DFT results

Task: estimate the DFT (PBEsol) result for Sn4NbSc (space group I422).
Answer: cell volume V 274.2 Å³, number of formula units Z 2 and volume per atom 22.85 Å³

Q: What does DFT (PBEsol) give for Si?
A: The volume of the conventional unit cell is 161.0 Å³ and the number of atoms in the cell is 8.

Task: estimate the r2SCAN+rVV10 result for U2Na3KSe6 (space group C2/m).
Answer: cell volume (24 atoms) 650.6 Å³

Q: What does SevenNet-0 (machine-learned potential) give for ZrHf3O8 (space group Pmm2)?
A: The cell volume V is 136.6 Å³ and the number of atoms in the cell is 12.

Q: What does SevenNet-0 (machine-learned potential) give for Pb2Au5O6 (space group P-31m)?
A: The unit-cell volume is 214.8 Å³ and the number of formula units Z is 1.

Task: estimate the DFT-LDA result for gray tin (Sn).
Answer: volume of the conventional unit cell (8 atoms) 271.2 Å³

Q: What does vdW-DF3-opt1 give for ZrBa6Se8 (space group Fm-3m)?
A: The unit cell volume is 2146 Å³ and the number of formula units Z is 4.

Q: What does r2SCAN+rVV10 give for Ca2BrCl3 (space group P21)?
A: The volume of the unit cell (12 atoms) is 314.0 Å³.

Task: estimate the DFT (r2SCAN) result for RhFe15 (space group Pm-3m).
Answer: cell volume 190.9 Å³ and number of atoms in the cell 16

Q: What does Stillinger-Weber (force field) give for ZnCd4S4Se (space group P1)?
A: The volume of the conventional unit cell (10 atoms) is 243.6 Å³.

Q: What does r2SCAN+rVV10 give for KTe2F9 (space group P-1)?
A: The unit-cell volume is 367.2 Å³ and the number of atoms in the cell is 24.

Task: estimate the r2SCAN+D3(BJ) result for HfBi2SrO6 (space group R3).
Answer: cell volume V (hexagonal axes) 463.7 Å³ and number of atoms in the cell 30